First-principles data

r²SCAN+rVV10 gives NiO2Rb3 in P4_2/mnm an energy above hull of 0.0 meV/atom, a cohesive energy of 3.33 eV/atom and a density of 4.11 g/cm³.
Experiment gives CuAlGeS4 (tetragonal) a density of 3.4 g/cm³ (calculated from lattice parameters, X-ray). r2SCAN meta-GGA gives CuAlGeS4 in I-4 an energy above hull of 0.0 meV/atom, a cohesive energy of 4.04 eV/atom and a density of 3.39 g/cm³.
r2SCAN meta-GGA gives F8Tl2U in I4/mmm an energy above hull of 50 meV/atom, a cohesive energy of 4.48 eV/atom, a density of 5.64 g/cm³ and a formation energy with spin-orbit coupling of -2.954 eV/atom.
r²SCAN+rVV10 predicts that C13H20O3 in P-1 has an energy above hull of 110 meV/atom, a cohesive energy of 4.60 eV/atom and a density of 1.34 g/cm³.
r2SCAN meta-GGA gives K3O4Ta in Fmm2 an energy above hull of 37 meV/atom, a cohesive energy of 5.16 eV/atom, a density of 4.03 g/cm³ and a formation energy with spin-orbit coupling of -2.421 eV/atom.
r²SCAN+U predicts that CaCrO7P2 in P-1 has an energy above hull of 26 meV/atom and a density of 3.32 g/cm³.
r²SCAN+rVV10 predicts that Ca2PbS4Sr in Imma has an energy above hull of 21 meV/atom, a cohesive energy of 4.74 eV/atom, a density of 4.21 g/cm³ and a formation energy with spin-orbit coupling of -1.985 eV/atom.
Experiment gives Bi2PbS4 (Pnma) a density of 7.18 g/cm³ (galenobismutite, orthorhombic, calculated from X-ray cell). r²SCAN+rVV10 gives galenobismutite (Bi2PbS4) an energy above hull of 0.0 meV/atom, a cohesive energy of 3.45 eV/atom, a density of 7.15 g/cm³ and a formation energy with spin-orbit coupling of -0.390 eV/atom.